Mg₆GaBi in Amm2 | r2SCAN | E_above_hull: 127 meV/atom | cohesive energy of the solid: 1.96 eV atom⁻¹ | N(EF): 0.35 per eV per atom | γ_bare: 6.56 mJ/(mol K²) | ρ: 3.90 g cm⁻³ | heat of formation with spin-orbit effects included: -0.026 eV atom⁻¹
AgNiFeF6 in P-31c | r²SCAN+U | phonon entropy at 50 K: 27.0 J/(mol K) | phonon entropy at 100 K: 76.5 J/(mol K) | phonon entropy at 200 K: 167.4 J/(mol K) | phonon entropy at 298 K: 239.4 J/(mol K) | phonon entropy at 600 K: 383.4 J/(mol K) | phonon entropy at 1000 K: 495.0 J/(mol K)
Rh₃Sn₂ in P-3m1 | r2SCAN | E_above_hull: 72 meV/atom | cohesive energy of the solid: 4.92 eV atom⁻¹ | N(EF): 0.28 per eV per atom | γ_bare: 3.30 mJ/(mol K²) | ρ: 10.19 g cm⁻³ | heat of formation with spin-orbit effects included: -0.343 eV atom⁻¹
LaIrPd₂Al₄ in R-3m | r2SCAN | E_above_hull: 83 meV/atom | cohesive energy of the solid: 5.04 eV atom⁻¹ | N(EF): 0.38 per eV per atom | γ_bare: 7.12 mJ/(mol K²) | ρ: 7.47 g cm⁻³ | heat of formation with spin-orbit effects included: -0.827 eV atom⁻¹
HfZrVS6 in P312, sheet, 2 layers | PBEsol+DMFT | electronic specific heat coefficient: 50.004 mJ/(mol K²)
CrMnPt₆ in P4/mmm | r2SCAN | E_above_hull: 4 meV/atom | cohesive energy of the solid: 5.52 eV atom⁻¹ | N(EF): 1.13 per eV per atom | γ_bare: 21.28 mJ/(mol K²) | ρ: 17.8 g cm⁻³ | heat of formation with spin-orbit effects included: -0.402 eV atom⁻¹
In-substituted Cu₆Sn₅ (2 of 10 Sn sites) | r2SCAN | ΔV/V on formation from the elements: -6.12 % | enthalpy of formation from the elements: -0.0522 eV/atom | energy relative to competing phases: -0.0047 eV/atom
Zr₂Ni₄GaSb in P-3m1 | PBEsol+DMFT | electronic specific heat coefficient: 12.176 mJ/(mol K²)